Calculated properties

crystal  space group  system  method  result
ScTa3Fe8  R3m, no. 160  -  DFT (r2SCAN)  logarithmic derivative of the magnetic moment with respect to volume 1.26; inverse volume compressibility 176 GPa
BaAgScSe2S  Cmcm, no. 63  -  r2SCAN with spin–orbit coupling  relaxation-time-normalized electrical conductivity of the undoped crystal at 600 K 2e-05 ×10¹⁸ per Ω m s; relaxation-time-normalized electrical conductivity of the undoped crystal at 900 K 0.0023 ×10¹⁸ per Ω m s
MgCoP  P4/nmm, no. 129  -  DFT (r2SCAN)  elastic constant C11 215 GPa; elastic constant C12 53.1 GPa; elastic constant C13 74.8 GPa; elastic constant C33 213 GPa; elastic constant C44 75.1 GPa; elastic constant C66 75.6 GPa
Sr2CuO2Cl2  I4/mmm  at 600 K  DFT (r2SCAN)  single-grain lattice thermal conductivity κl (a axis, 100 nm grain) 2.5 W/m·K; lattice contribution to the thermal conductivity along b within one grain of size 100 nm 2.5 W/m·K; κL along c in a single 100 nm grain 0.59 W/m·K